Q: What does r²SCAN+U+rVV10 shifted to the HSE06 gap give for Fe2NbBr8 (C2/m, monoclinic)?
A: The calculated E_onset − Eg is 0.11 eV, the optical absorption edge at 10 μm⁻¹ (direct transitions only) is 2.27 eV, the absorption coefficient at 589 nm from direct transitions is 0.017 per μm and the theoretical maximum power conversion efficiency of a 0.5 μm thick solar cell from direct absorption is 21.0 %.

Q: What does r²SCAN+rVV10 shifted to the HSE06 gap give for Tl3Ca2PaS6 (C2/m, monoclinic)?
A: The calculated E_onset − Eg is 0.54 eV, the optical absorption edge at 10 μm⁻¹ (direct transitions only) is 3.50 eV, the absorption coefficient at 589 nm from direct transitions is 0.00 per μm and the theoretical maximum power conversion efficiency of a 0.5 μm thick solar cell from direct absorption is 3.9 %.